Computed values

crystal	symmetry	method	result
NaCoF6	R-3m	r2SCAN + SOC	μ_orb of F (spins ∥ c) 0.003 μB; m_orb(Co) for M ∥ a 0.049 μB; m_orb(F) for M ∥ a 0.004 μB
Sr2FeGa3	P63/mmc	r2SCAN + SOC	m_orb(Fe) for M ∥ a 0.064 μB